Simulation summary

Task: estimate the DFT-PBEsol result for AlNi2Ge3 (C2221).
Answer: total spin moment 0.00 μB/formula unit

Task: estimate the DFT-r2SCAN result for InNi2BiO6 (R3).
Answer: total spin moment 0.00 μB/formula unit

Q: What does DFT-r2SCAN give for Ta2SmLaO8 (P21) (remark: 4f moments left out)?
A: The total spin moment is 0.00 μB/formula unit.

Task: estimate the DFT-r2SCAN result for ZnTi4N2 (P63/mmc) (remark: the magnetic order is undecided).
Answer: total spin moment 0.00 μB/formula unit